Computed values

| crystal | space group | case | functional | remark | result |
|---|---|---|---|---|---|
| monoclinic RuCa2F8 | C2/m, #12 | - | r2SCAN meta-GGA | - | elastic constant (C44) 27.0 GPa; elastic constant (C55) 53.6 GPa; elastic constant (C66) 14.9 GPa; elastic constant (C15) -6.4 GPa; elastic constant (C25) 15.9 GPa; elastic constant (C35) 3.8 GPa |
| tetragonal InScLa | P4/nmm, #129 | - | r2SCAN meta-GGA | - | quadrupole coupling size (Sc) 5.78 MHz; highest NQR line (Sc) 1.24 MHz; field gradient Vzz (In) 7.13 ×10²¹ V/m²; field gradient's asymmetry (In) 0.00; quadrupole coupling size (In) 133 MHz; highest NQR line (In) 22.2 MHz |
| tetragonal BiLaSb2 | P4/mmm, #123 | - | r2SCAN+rVV10 | - | field gradient Vzz (La) -3.94 ×10²¹ V/m²; field gradient's asymmetry (La) 0.00; quadrupole coupling size (La) 19.6 MHz; highest NQR line (La) 4.20 MHz; field gradient Vzz (Bi) 36.8 ×10²¹ V/m²; field gradient's asymmetry (Bi) 0.00 |
| MgHg2Te3 | Cc | electrons | r2SCAN with spin–orbit coupling | The undoped crystal's own electrons and holes change the coefficient by 10 μV/K or more up to 10¹⁸ per cm³ at 900 K, and the second set's often at heavier doping and lower temperature too. Those values hang on the gap, and on giving electrons and holes the same relaxation time. r2SCAN usually makes a gap too narrow. HSE06 gives these bands a gap of 0.77 eV | Seebeck coefficient at 900 K (doping 1e+18 per cm³) -228 μV/K; Seebeck coefficient at 900 K (doping 1e+19 per cm³) -147 μV/K |
| rhombohedral Zn4TeSe3 | R3m, #160 | Se vacancy, 3a (0, 0, 0.56), allowed μ_i giving the lowest defect ΔH_f | r2SCAN+rVV10 with HSE06 band edges | further charges may be stable | formation energy with Fermi level in mid gap 2.29 eV |
| Sc2MnGeSi | C2/m | - | r2SCAN meta-GGA | - | quadrupole coupling size (Ge) 48.0 MHz; highest NQR line (Ge) 7.94 MHz; field gradient Vzz (Si) 2.57 ×10²¹ V/m²; field gradient's asymmetry (Si) 0.69 |
| rhombohedral PaGa2Br6 | R-3, #148 | - | r2SCAN+rVV10 | - | net magnetic moment 0.11 μB/atom |
| rhombohedral CaBa2 | R-3m, #166 | - | r2SCAN meta-GGA | - | interband ε2 (0.5 eV) 35; interband ε2 (0.75 eV) 34; interband ε2 (1 eV) 24; interband ε2 (1.25 eV) 22; interband ε2 (1.5 eV) 18; interband ε2 (2 eV) 9.1 |
| Ca2MnFeO5 | Pnma | (001) surface, ending in 2 O over O | r2SCAN+U | - | tensile surface stress averaged over directions 1.3 N/m |
| rhombohedral Sn2O3 | R-3, #148 | O vacancy | r2SCAN+rVV10 with HSE06 band edges | - | zero phonon line (hole capture at charge -1) 2.22 eV; relaxation energy (hole capture at charge -1) 0.47 eV; mean phonon energy (hole capture at charge -1) 46 meV; classical barrier to nonradiative capture (hole capture at charge -1) 1.64 eV; emission peak if radiative (hole capture at charge -1) 1.75 eV; emission width at 300 K (hole capture at charge -1) 0.41 eV |
| monoclinic Al2W3GeSi3 | C2, #5 | - | r2SCAN meta-GGA | - | electrons per atom (filled shells, Ge 4p) 2.7; band centre from the Fermi level (filled shells, Ge 4p) -4.91 eV; electrons per atom (filled shells, Si 3p) 2.7; band centre from the Fermi level (filled shells, Si 3p) -4.46 eV |
| antifluorite Na2S | Fm-3m, #225 | Ca-for-Na substitution, under the most favorable growth conditions for the defect | r2SCAN with HSE06 band edges | - | formation energy with Fermi level in mid gap -0.49 eV |
| a-Si19.5Ge9.6Mg6.4O64.5 | - | - | r2SCAN+rVV10 | a learned potential made the glass | density 2.906 g/cm³; Young's modulus 66.475 GPa; mean coordination of the cations 4.131; mean bond length 1.734 Å; formation energy -2.598 eV/atom |
| Ca3RhP2 | Pnma | - | r2SCAN meta-GGA | - | states at the Fermi level 0.30 per eV per atom |
| SrTaGe3 | P63/mmc | - | r2SCAN meta-GGA | - | field gradient Vzz (Sr) 1.08 ×10²¹ V/m²; field gradient's asymmetry (Sr) 0.00; quadrupole coupling size (Sr) 7.99 MHz; highest NQR line (Sr) 1.33 MHz; field gradient Vzz (Ta) -18.1 ×10²¹ V/m²; field gradient's asymmetry (Ta) 0.00 |
| La2ZnGa | P4/mmm | - | r2SCAN meta-GGA | - | volume 26.7 Å³/atom |
| monoclinic MoZrO4 | C2/m, #12 | - | r2SCAN+U shifted to the HSE06 gap | - | theoretical onset above band gap 0.02 eV; onset of direct absorption at 10 per μm 3.69 eV; direct absorption at 589 nm 4.9 per μm; efficiency of an ideal solar cell 0.5 μm thick by direct absorption 24.4 % |
| monoclinic AgTeO3 | P2_1/m, #11 | - | r2SCAN meta-GGA | - | nearest neighbours (Te–O) 1.84 Å; nearest neighbours (Ag–O) 2.24 Å |